First-principles data

formula	symmetry	case	functional	remark	energy of formation [eV per atom]	measured
Sn4BiSb2	No. 166	-	r2SCAN+rVV10	-	0.03	-
AuH4WNTe4	I-4	-	r2SCAN+D3(BJ)	-	-0.14	-
Ba4Ga2Al3	C2/m	-	r²SCAN	-	-0.31	-
ditantalum silicide (Ta2Si)	No. 129	spin-unpolarized	r²SCAN	-	-0.25	Ta2Si (I4/mcm): formation enthalpy -127 kJ/mol (298 K)
CaMg2AsP	No. 65	-	LDA	doubtful: it includes the strain energy of another functional's geometry	-0.77	-
BaMo0.5W0.5O4	I41/a	random alloy	r²SCAN	-	-2.82	-
Sr3Lu4O9	No. 155	-	r²SCAN	-	-3.48	-
CdFe2Te4	No. 82	-	r²SCAN	-	-0.15	-
FeNiZn4CdAg	No. 25	2:2 superlattice	r²SCAN	doubtful: it includes the strain energy of another functional's geometry	0.06	-
ScTe2	C2/m	-	rev-vdW-DF2	-	-0.94	-
Ca3Mg3Ag2Au4	No. 8	-	PET-OMat-S (machine-learned potential)	-	-0.56	-
CoNiSn6	No. 12	-	r²SCAN	-	0.04	-